Computed values

[r2SCAN+rVV10] Sr8Bi5As [I-4]: unit cell volume = 997.6 Å³, number of atoms in the cell = 28, volume per atom = 35.63 Å³